First-principles data

r2SCAN gives Y4NiAu3 (Pmm2) a unit cell volume of 183.5 Å³ and a number of formula units Z of 1. r2SCAN+rVV10 gives Th(BH4)4 (I422) a volume of the unit cell (42 atoms) of 303.7 Å³. r2SCAN predicts that LaZn3P3 (P63/m) has a unit cell volume (14 atoms) of 314.7 Å³. HSE06 predicts that CrSn2 (I4/mmm) has a unit cell volume (6 atoms) of 109.4 Å³. MACE-MPA-0+D3(BJ) (machine-learned potential) predicts that Be2CdHgS4 (I-4) has a unit-cell volume of 296.6 Å³ and a number of formula units Z of 2. r2SCAN+rVV10 predicts that Ba2GaPt (R3m) has a unit cell volume (hexagonal axes) of 448.1 Å³ and a number of formula units Z of 3. LDA gives Zr6RuCd2 (P-62m) a unit cell volume of 182.8 Å³ and a number of atoms in the cell of 9. PBEsol gives Na2NbO6Ta (P4/mmm) a unit cell volume of 122.9 Å³, a number of formula units Z of 1 and a volume per atom of 12.29 Å³. r2SCAN+rVV10 gives zinc-blende AlAs (F-43m) a unit cell volume (Z = 4) of 181.8 Å³. PBE predicts that MgO (F-43m) has a unit cell volume (8 atoms) of 100.7 Å³ and a volume per atom of 12.59 Å³. PBEsol gives Al3Ti (Pmm2) a cell volume V (Z = 1) of 63.58 Å³. PBE gives MnNiCo2 (P4mm) a unit-cell volume (8 atoms) of 86.40 Å³.